{"formula": "amorphous silicon magnesium scandium oxynitride (Si₀.₅₆Mg₀.₃₂Sc₀.₁₂O₁.₀₂₃N₀.₃₉₈)", "xc": "a learned potential", "ρ [g/cm³]": 2.838, "number density (ρ_N) [atoms/nm³]": 81.379, "average cation CN": 4.441}
{"formula": "monoclinic Al₂Cu₂SeTe₃", "sg": "C2", "case": "Cr(Cu)", "xc": "r2SCAN+rVV10 with HSE06 band edges", "emission FWHM at 300 K for electron capture in charge state +1 [eV]": 0.19}